Calculations on GeV2O6 (No. 136) with r2SCAN+U yield a splitting (bipolar) of 0.00 eV.